WOs2 in Cmcm | DFT (r2SCAN) | net moment per formula unit: 0.00 μB
Ba$_{7}$Mo$_{4}$N$_{16}$Sr$_{5}$ in No. 4 | hybrid DFT (HSE06) | net magnetisation: 0.00 μB per formula unit
ruthenium tetracarbonyl in No. 72 | r²SCAN+rVV10 | total magnetic moment: 0.00 μB per formula unit
TlSn2As2 in R-3m | r²SCAN+rVV10 | net magnetic moment: 0.00 μB per formula unit
CsLi$_{3}$Pt$_{6}$ in No. 175 | DFT (r2SCAN) | magnetic moment per formula unit: 0.00 μB
tetragonal As$_{2}$BaNi$_{2}$ in No. 139 | DFT (r2SCAN) | magnetic moment per formula unit: 0.00 μB
chromium silicon telluride in No. 148 | rev-vdW-DF2 | net moment per formula unit: 3.0 μB
CPtTi$_{3}$ in No. 63 | DFT (r2SCAN) | magnetic moment per formula unit: 0.00 μB
MnO$_{8}$Sn$_{2}$Ta in No. 44 | DFT (r2SCAN) (remark: another spin order may be lower) | net moment: 4.00 μB/formula unit
Ca$_{3}$GeTe$_{4}$ in No. 160 | r²SCAN+rVV10 | magnetic moment per formula unit: 0.00 μB
Al$_{2}$O$_{7}$Si$_{2}$ in No. 162 | DFT (r2SCAN) | magnetic moment: 0.00 μB/formula unit
GaLaO$_{6}$W in No. 13 | DFT (r2SCAN) | magnetic moment per formula unit: 0.00 μB
SRO in No. 194 | DFT (r2SCAN) | net magnetisation: 0.00 μB per formula unit
Al$_{2}$N$_{5}$PZn$_{2}$ in No. 33 | r²SCAN+rVV10 | total spin moment: 0.00 μB per formula unit
FeIn$_{3}$Zr$_{2}$ in No. 194 | DFT-PBEsol (remark: not the ground state) | net magnetisation: 2.39 μB per formula unit
Co$_{8}$Ir in No. 139 | hybrid DFT (HSE06) (remark: doubtful: the cell isn't fully relaxed) | net magnetic moment per f.u.: 16.94 Bohr magnetons
Ca$_{5}$HfMgO$_{8}$ in No. 71 | hybrid DFT (HSE06) | total spin moment: 0.00 μB/formula unit
MnO$_{6}$Y$_{3}$ in No. 13 | r²SCAN+U | total magnetic moment: 0.00 μB/formula unit
Li3Co3TaO7 in R3 | hybrid DFT (HSE06) | net magnetisation: 0.00 μB per formula unit
O$_{2}$SbTl in No. 74 | HSE06+D3 | magnetic moment: 0.00 μB/formula unit
discandium carbide in No. 164 | DFT (r2SCAN) | total magnetic moment: 0.00 μB per formula unit
Li2MgRhO4 in P2/m | DFT (r2SCAN) | net magnetic moment per f.u.: 1.00 Bohr magnetons
Rb2NbF6 in P-3m1 | DFT (r2SCAN) | total spin moment per formula unit: 0.00 μB
Cs$_{3}$HoSe$_{6}$Y$_{2}$ in No. 12 | DFT (r2SCAN) (remark: another spin order may be lower) | magnetic moment: 4.00 μB/formula unit